First-principles data

crystal  space group  case  method  remark  result
tetragonal AlAuTi2  I4/mmm  (213) surface plane  r2SCAN meta-GGA  -  surface energy 1.95 J/m2
monoclinic BiNaP4O12  P2_1/c  -  r2SCAN meta-GGA  -  mean Bader basin volume (Na) 8.9 Å³; mean Bader basin volume (Bi) 16.6 Å³; mean Bader basin volume (P) 2.8 Å³; mean Bader basin volume (O) 15.9 Å³
tetragonal Co8FeBaSi4  I4/mcm  double counting: fixed, bands: pbesol, kelvin: 600  PBEsol+DMFT at 600 K with a fixed double counting  -  magnetic ions' share of the states at the poorer edge of the gap by DMFT, taken as 0 if there is no gap or a wide band sets it 0.00 %
monoclinic RhSbS4  C2/m  -  r2SCAN+SOC  The undoped crystal's own electrons and holes change the coefficient by 10 μV/K or more up to 10¹⁸ per cm³ at 900 K, and the second set's often at heavier doping and lower temperature too. Those values hang on the gap, and on giving electrons and holes the same relaxation time. r2SCAN usually makes a gap too narrow. HSE06 gives these bands a gap of 1.69 eV  undoped conductivity over relaxation time (best conducting, 600 K) 9e-05 ×10¹⁸ per Ω m s; undoped conductivity over relaxation time (best conducting, 900 K) 0.011 ×10¹⁸ per Ω m s; undoped conductivity over relaxation time (second, 600 K) 4.8e-05 ×10¹⁸ per Ω m s; undoped conductivity over relaxation time (second, 900 K) 0.0054 ×10¹⁸ per Ω m s; undoped conductivity over relaxation time (third, 600 K) 3.6e-05 ×10¹⁸ per Ω m s; undoped conductivity over relaxation time (third, 900 K) 0.0033 ×10¹⁸ per Ω m s
cubic SnCuCoHf  F-43m  -  r2SCAN meta-GGA  -  sizes of spin moments (with spin-orbit coupling, Co) 0.81 μB
tetragonal CdNi2Nd2  P4/mbm  -  r2SCAN meta-GGA  -  shear modulus 28.2 GPa; Young's modulus 74.9 GPa; Poisson ratio 0.33; density 8.06 g/cm³; hydrostatic bulk modulus 72.8 GPa; universal anisotropy index 0.63
B20 cobalt monosilicide  -  +2.4% uniaxial strain along [110]  PET-OMat-S (machine-learned potential)  -  lowest optical phonon at the zone centre (negative if imaginary) 171.6 cm⁻¹
amorphous ZrAlHfON (15.2 at.% Zr, 10.9 at.% Al, 10.1 at.% Hf, 57.4 at.% O and 6.4 at.% N)  -  -  r2SCAN+rVV10  a learned potential made the glass; this method failed its lab check; its conductivities tend to be low  Allen-Feldman thermal conductivity (100 K) 0.422 W/(m K); Allen-Feldman thermal conductivity (150 K) 0.613 W/(m K); Allen-Feldman thermal conductivity (200 K) 0.759 W/(m K); Allen-Feldman thermal conductivity (250 K) 0.866 W/(m K); Allen-Feldman thermal conductivity (400 K) 1.04 W/(m K); Allen-Feldman thermal conductivity (500 K) 1.10 W/(m K)
orthorhombic K2InCl5·H2O  Pnma  (100) surface plane, outermost layer Cl, subsurface O, from the bulk band edges  HSE06 hybrid DFT  -  surface electron affinity 3.44 eV
AgBaIrH6  F-43m  on the lattice of NaBaIrH6  HSE06+BSE  -  binding energy of the lowest direct exciton 0.634 eV; energy of the lowest bright exciton 3.974 eV; refractive index at 589 nm with excitons 2.410
amorphous In2O3  -  P on In's site, mean over sites, Fermi level at the valence band's top, against black P and tetragonal In  r2SCAN meta-GGA  the same calculation in HSE06 failed its lab check; a learned potential made the glass  formation energy (charge +2) -4.78 eV
orthorhombic Na2Si2S5  Cmcm  -  HSE06 hybrid DFT  -  electronic permittivity 3.67; refractive index 1.92; birefringence 0.008; reflectance below the gap 0.099; electronic polarisability 23.7 Å³ per formula unit